First-principles data

r²SCAN predicts that Sr2Mg(BO3)2 (C2/m) (at 600 K) has a 50% thermal conductivity accumulation frequency of 76 cm⁻¹ and a 90% thermal conductivity accumulation frequency of 302 cm⁻¹. r²SCAN predicts that Ba2Sc2(B2O5)(BO3)2 (C2/c) (at 300 K) has a 50% thermal conductivity accumulation frequency of 56 cm⁻¹. r²SCAN+U predicts that orthorhombic perovskite LaCrO3 (at 600 K) has a 50% thermal conductivity accumulation frequency of 60 cm⁻¹ and a 90% thermal conductivity accumulation frequency of 298 cm⁻¹. r²SCAN predicts that γ-P3N5 (at 600 K) has a 50% thermal conductivity accumulation frequency of 201 cm⁻¹ and a 90% thermal conductivity accumulation frequency of 475 cm⁻¹. r²SCAN gives orthorhombic LaBiAl2O6 (#44) (at 600 K) a 50% thermal conductivity accumulation frequency of 156 cm⁻¹ and a 90% thermal conductivity accumulation frequency of 518 cm⁻¹. r²SCAN+rVV10 predicts that ZnTe (at 600 K) has a 50% thermal conductivity accumulation frequency of 33 cm⁻¹ and a 90% thermal conductivity accumulation frequency of 79 cm⁻¹. r²SCAN+rVV10 predicts that α-V2O5 (#59) (at 300 K) has a 50% thermal conductivity accumulation frequency of 92 cm⁻¹ and a 90% thermal conductivity accumulation frequency of 367 cm⁻¹. r²SCAN+rVV10 predicts that Sr6N2Te3 (R-3c) (at 600 K) has a 50% thermal conductivity accumulation frequency of 38 cm⁻¹ and a 90% thermal conductivity accumulation frequency of 138 cm⁻¹. r²SCAN gives thiospinel CoRh2S4 (Fd-3m) (at 600 K) a 50% thermal conductivity accumulation frequency of 68 cm⁻¹ and a 90% thermal conductivity accumulation frequency of 115 cm⁻¹. r²SCAN gives CaCd2P2 (P-3m1) (at 300 K) a 50% thermal conductivity accumulation frequency of 42 cm⁻¹ and a 90% thermal conductivity accumulation frequency of 98 cm⁻¹. r²SCAN gives gamma-BiB3O6 (P21/c) (at 300 K) a 50% thermal conductivity accumulation frequency of 75 cm⁻¹ and a 90% thermal conductivity accumulation frequency of 517 cm⁻¹. r²SCAN+rVV10 predicts that monoclinic CrGeS3 (#11) (at 600 K) has a 50% thermal conductivity accumulation frequency of 71 cm⁻¹ and a 90% thermal conductivity accumulation frequency of 152 cm⁻¹. r²SCAN gives orthorhombic Gd2TiO5 (at 300 K) a 50% thermal conductivity accumulation frequency of 53 cm⁻¹ and a 90% thermal conductivity accumulation frequency of 302 cm⁻¹. r²SCAN predicts that hexagonal Sc5Ge3 (#193) (at 300 K) has a 50% thermal conductivity accumulation frequency of 83 cm⁻¹ and a 90% thermal conductivity accumulation frequency of 185 cm⁻¹. r²SCAN gives LaTaO4 (C2/c) (at 600 K) a 50% thermal conductivity accumulation frequency of 69 cm⁻¹ and a 90% thermal conductivity accumulation frequency of 405 cm⁻¹. r²SCAN gives monoclinic CaMg4S5 (#12) (at 600 K) a 50% thermal conductivity accumulation frequency of 99 cm⁻¹ and a 90% thermal conductivity accumulation frequency of 243 cm⁻¹.